Calculated properties

We ran revTPSS on VCaPbO4 in I4mm (remark: another spin order may be lower) and found that its magnetic moment per formula unit is 0.95 μB.
We ran r²SCAN+rVV10 on Ga2Ge3Bi5 in P21/m and found that its net magnetic moment per formula unit is 0.00 μB.
When La2FeAlO6 in I4/m is calculated with HISS (remark: not the ground state), the magnetic moment is 5.0 μB per formula unit.
When NbKSe3 in P21 is calculated with r2SCAN, the net moment is 0.00 μB per formula unit.